| Compound | Space group | Functional | Average interband ε₂ between 800 and 2500 nm |
|---|---|---|---|
| orthorhombic Ba-Rh-In compound Ba3Rh3In | Cmcm | DFT-r2SCAN | 24 |